compound; space group; case; method; remark; result
BaSnGeO5; C2/c; electrons; HSE06+SOC; -; "peak relaxation-time-normalized power factor at 300 K 2.4 ×10¹⁰ W/(m K² s); peak relaxation-time-normalized power factor at 600 K 6.7 ×10¹⁰ W/(m K² s); peak relaxation-time-normalized power factor at 900 K 12 ×10¹⁰ W/(m K² s)"
SnAu2BaSe3S; P1; n-type carriers; HSE06+SOC; -; "peak relaxation-time-normalized power factor at 300 K 9.2 ×10¹⁰ W/(m K² s); peak relaxation-time-normalized power factor at 600 K 20 ×10¹⁰ W/(m K² s); peak relaxation-time-normalized power factor at 900 K 26 ×10¹⁰ W/(m K² s)"
CsS3; P-1; n-type carriers; HSE06+SOC; -; "peak relaxation-time-normalized power factor at 300 K 4.6 ×10¹⁰ W/(m K² s); peak relaxation-time-normalized power factor at 600 K 6.9 ×10¹⁰ W/(m K² s); peak relaxation-time-normalized power factor at 900 K 9.7 ×10¹⁰ W/(m K² s)"
BTe; R-3m; n-type carriers; r2SCAN+SOC; -; "peak relaxation-time-normalized power factor at 300 K 39 ×10¹⁰ W/(m K² s); peak relaxation-time-normalized power factor at 600 K 91 ×10¹⁰ W/(m K² s); peak relaxation-time-normalized power factor at 900 K 150 ×10¹⁰ W/(m K² s)"
Bi2GeTe4; R-3m; n-type carriers; HSE06+SOC; -; "maximum power factor per unit relaxation time (PF/τ) for Seebeck magnitudes ≥ 100 μV/K at 300 K 2.5 ×10¹⁰ W/(m K² s); maximum power factor per unit relaxation time (PF/τ) for Seebeck magnitudes ≥ 100 μV/K at 600 K 6.9 ×10¹⁰ W/(m K² s); maximum power factor per unit relaxation time (PF/τ) for Seebeck magnitudes ≥ 100 μV/K at 900 K 24 ×10¹⁰ W/(m K² s)"
LiAlGe; F-43m; holes; HSE06+SOC; -; "peak relaxation-time-normalized power factor at 300 K 11 ×10¹⁰ W/(m K² s); peak relaxation-time-normalized power factor at 600 K 35 ×10¹⁰ W/(m K² s); peak relaxation-time-normalized power factor at 900 K 65 ×10¹⁰ W/(m K² s)"
Ag2GeTe2S; Cmc2_1; hole carriers; HSE06+SOC; -; "peak relaxation-time-normalized power factor at 300 K 6.6 ×10¹⁰ W/(m K² s); peak relaxation-time-normalized power factor at 600 K 20 ×10¹⁰ W/(m K² s); peak relaxation-time-normalized power factor at 900 K 32 ×10¹⁰ W/(m K² s)"
MgBa2As2; Cmc2_1; hole carriers; r2SCAN+SOC; The undoped crystal's own electrons and holes change the coefficient by 10 μV/K or more up to 10¹⁸ per cm³ at 900 K, and the second set's often at heavier doping and lower temperature too. Those values hang on the gap, and on giving electrons and holes the same relaxation time. r2SCAN usually makes a gap too narrow. HSE06 gives these bands a gap of 1.40 eV; "peak relaxation-time-normalized power factor at 300 K 4.3 ×10¹⁰ W/(m K² s); peak relaxation-time-normalized power factor at 600 K 12 ×10¹⁰ W/(m K² s); peak relaxation-time-normalized power factor at 900 K 20 ×10¹⁰ W/(m K² s)"
weberite Sr2Sb2O7; -; hole carriers; HSE06+SOC; -; "peak relaxation-time-normalized power factor at 300 K 13 ×10¹⁰ W/(m K² s); peak relaxation-time-normalized power factor at 600 K 22 ×10¹⁰ W/(m K² s); peak relaxation-time-normalized power factor at 900 K 25 ×10¹⁰ W/(m K² s)"
B1 KBr; -; hole carriers; HSE06+SOC; -; "peak relaxation-time-normalized power factor at 300 K 10 ×10¹⁰ W/(m K² s); peak relaxation-time-normalized power factor at 600 K 25 ×10¹⁰ W/(m K² s); peak relaxation-time-normalized power factor at 900 K 33 ×10¹⁰ W/(m K² s)"
La3ONSe2; C2/m; hole carriers; r2SCAN+SOC; -; "peak relaxation-time-normalized power factor at 300 K 7.7 ×10¹⁰ W/(m K² s); peak relaxation-time-normalized power factor at 600 K 11 ×10¹⁰ W/(m K² s); peak relaxation-time-normalized power factor at 900 K 14 ×10¹⁰ W/(m K² s)"
beta-GaTe; -; n-type carriers; HSE06+SOC; -; "peak relaxation-time-normalized power factor at 300 K 7.0 ×10¹⁰ W/(m K² s); peak relaxation-time-normalized power factor at 600 K 20 ×10¹⁰ W/(m K² s); peak relaxation-time-normalized power factor at 900 K 33 ×10¹⁰ W/(m K² s)"
GaSi3C3N; Pm; n-type carriers; r2SCAN+SOC; -; "peak relaxation-time-normalized power factor at 300 K 6.2 ×10¹⁰ W/(m K² s); peak relaxation-time-normalized power factor at 600 K 24 ×10¹⁰ W/(m K² s); peak relaxation-time-normalized power factor at 900 K 51 ×10¹⁰ W/(m K² s)"
UK4O5; P-1; hole carriers; HSE06+SOC; The holes are so heavy that they may hop rather than move in bands, which the calculation assumes; "peak relaxation-time-normalized power factor at 300 K 4.0 ×10¹⁰ W/(m K² s); peak relaxation-time-normalized power factor at 600 K 3.0 ×10¹⁰ W/(m K² s); peak relaxation-time-normalized power factor at 900 K 2.3 ×10¹⁰ W/(m K² s)"
La3WO9B; P6_3; n-type carriers; r2SCAN+SOC; The electrons are so heavy that they may hop rather than move in bands, which the calculation assumes; "peak relaxation-time-normalized power factor at 300 K 5.3 ×10¹⁰ W/(m K² s); peak relaxation-time-normalized power factor at 600 K 6.8 ×10¹⁰ W/(m K² s); peak relaxation-time-normalized power factor at 900 K 6.3 ×10¹⁰ W/(m K² s)"
monoclinic NbAlO4; -; n-type carriers; r2SCAN+SOC; -; "peak relaxation-time-normalized power factor at 300 K 8.9 ×10¹⁰ W/(m K² s); peak relaxation-time-normalized power factor at 600 K 21 ×10¹⁰ W/(m K² s); peak relaxation-time-normalized power factor at 900 K 30 ×10¹⁰ W/(m K² s)"
Ge2Sb2Se5; P-3m1; n-type carriers; HSE06+SOC; -; maximum power factor per unit relaxation time (PF/τ) for Seebeck magnitudes ≥ 100 μV/K at 300 K 2.2 ×10¹⁰ W/(m K² s)
zircon-type NbBO4; -; hole carriers; HSE06+SOC; -; "peak relaxation-time-normalized power factor at 300 K 9.7 ×10¹⁰ W/(m K² s); peak relaxation-time-normalized power factor at 600 K 24 ×10¹⁰ W/(m K² s); peak relaxation-time-normalized power factor at 900 K 43 ×10¹⁰ W/(m K² s)"
rock-salt YP; Fm-3m; holes; HSE06+SOC; -; "peak relaxation-time-normalized power factor at 300 K 2.9 ×10¹⁰ W/(m K² s); peak relaxation-time-normalized power factor at 600 K 11 ×10¹⁰ W/(m K² s); peak relaxation-time-normalized power factor at 900 K 21 ×10¹⁰ W/(m K² s)"
cubic perovskite TiCaO3; -; n-type carriers; HSE06+SOC; -; "peak relaxation-time-normalized power factor at 300 K 20 ×10¹⁰ W/(m K² s); peak relaxation-time-normalized power factor at 600 K 61 ×10¹⁰ W/(m K² s); peak relaxation-time-normalized power factor at 900 K 100 ×10¹⁰ W/(m K² s)"
SnMgO3; I4/mcm; n-type carriers; HSE06+SOC; -; "peak relaxation-time-normalized power factor at 300 K 2.1 ×10¹⁰ W/(m K² s); peak relaxation-time-normalized power factor at 600 K 5.9 ×10¹⁰ W/(m K² s); peak relaxation-time-normalized power factor at 900 K 11 ×10¹⁰ W/(m K² s)"
Ga2Ag2TeSe3; C2; n-type carriers; HSE06+SOC; -; "peak relaxation-time-normalized power factor at 300 K 1.3 ×10¹⁰ W/(m K² s); peak relaxation-time-normalized power factor at 600 K 3.6 ×10¹⁰ W/(m K² s); peak relaxation-time-normalized power factor at 900 K 6.5 ×10¹⁰ W/(m K² s)"
CaBi6O20P4; P-1; n-type carriers; HSE06+SOC; -; "peak relaxation-time-normalized power factor at 300 K 9.7 ×10¹⁰ W/(m K² s); peak relaxation-time-normalized power factor at 600 K 13 ×10¹⁰ W/(m K² s); peak relaxation-time-normalized power factor at 900 K 13 ×10¹⁰ W/(m K² s)"
C2H5KN3O3PS2; P-1; n-type carriers; r2SCAN+SOC; The electrons are so heavy that they may hop rather than move in bands, which the calculation assumes; "peak relaxation-time-normalized power factor at 300 K 4.4 ×10¹⁰ W/(m K² s); peak relaxation-time-normalized power factor at 600 K 5.0 ×10¹⁰ W/(m K² s); peak relaxation-time-normalized power factor at 900 K 4.7 ×10¹⁰ W/(m K² s)"